Simulation summary

Formula, Space group, Theory, Rate of change of the top mode's frequency with pressure [cm-1/GPa], Mode Grüneisen parameter of the highest-frequency phonon, Lowest mode Grüneisen constant from 50 cm-1 upwards, K [GPa], experiment
Al12CoFe, "Amm2, No. 38", r2SCAN, 5.8, 1.46, 0.6, 117, -
rock-salt niobium monocarbide, -, r2SCAN, 3.5, 2.14, 2.14, 311, bulk modulus = 296 GPa